Simulation summary

crystal; symmetry; theory; remark; result
B2GeO6Pb; #148; r²SCAN+rVV10; -; "cell volume V (hexagonal axes) 327.4 Å³; number of atoms in the cell 30; volume per atom 10.91 Å³"
Be2N2Na; #140; r²SCAN; -; "volume of the unit cell 209.4 Å³; number of formula units Z 4"
RbTi2CP; P4mm; GGA-PBEsol; -; cell volume (5 atoms) 112.9 Å³
Al2In2NSb3; #25; GGA-PBEsol; -; "conventional cell volume 205.6 Å³; number of atoms in the cell 8; volume per atom 25.70 Å³"
Hg2Se3Te2Zn3; #160; Stillinger-Weber (force field); -; "volume of the conventional unit cell (hexagonal axes) 804.8 Å³; number of formula units Z 3; volume per atom 26.83 Å³"
CuMoO4-III; P-1; HISS; not the ground state; volume of the unit cell (Z = 2) 133.9 Å³
BF6H2K; #5; GGA-PBE; -; "cell volume 305.4 Å³; number of atoms in the cell 20; volume per atom 15.27 Å³"
PtPdSi; P4/nmm; PET-OMat-S (machine-learned potential); -; "volume of the unit cell 91.85 Å³; number of formula units Z 2"
Ba2Ga3SnZn4; #115; r²SCAN; -; "volume of the unit cell 227.8 Å³; number of atoms in the cell 10"
Na2AuAsI6; R3; r²SCAN+rVV10; -; "cell volume (hexagonal axes) 1059 Å³; number of atoms in the cell 30; volume per atom 35.31 Å³"
AlCuMo; #69; SevenNet-0 (machine-learned potential); doubtful: it relaxed to a cell whose proportions differ from the given one's by over 8%; volume of the conventional unit cell (24 atoms) 357.3 Å³
C4H6S2; #14; rVV10; -; volume of the unit cell (48 atoms) 545.5 Å³
Ag15Ni2O3; #164; GGA-PBEsol; -; "conventional cell volume (20 atoms) 295.8 Å³; volume per atom 14.79 Å³"
AlAs4In5P2; #25; r²SCAN; -; unit cell volume (12 atoms) 318.0 Å³
Se2V3; #139; r²SCAN+D3(BJ); -; "unit cell volume 161.2 Å³; number of formula units Z 2; volume per atom 16.12 Å³"
HgPbS4Zn2; #160; DFT-LDA; -; unit cell volume (hexagonal axes, 24 atoms) 552.9 Å³
Mg3Zn; #187; HISS; -; "volume of the conventional unit cell 83.02 Å³; number of formula units Z 1"
As2CuGaRb; #115; DFT-LDA; -; "unit cell volume (5 atoms) 125.8 Å³; volume per atom 25.16 Å³"
Ba2FeWO6; Fm-3m; GGA-PBEsol; -; "unit cell volume 526.7 Å³; number of formula units Z 4; volume per atom 13.17 Å³"
Rb2Sb2Ti; #72; GGA-PBEsol; -; "cell volume 788.8 Å³; number of formula units Z 4; volume per atom 39.44 Å³"
rutile (titanium dioxide); -; DFT-LDA; -; "cell volume 60.26 Å³; number of formula units Z 2"
CaZnRuSi2; I-4m2; HSE; -; unit cell volume (Z = 2) 168.1 Å³
1T-platinum diselenide; #164; DFT-LDA; -; unit-cell volume (Z = 1) 60.10 Å³
CaCoF4; #65; GGA-PBEsol; -; "unit-cell volume 161.8 Å³; number of formula units Z 2"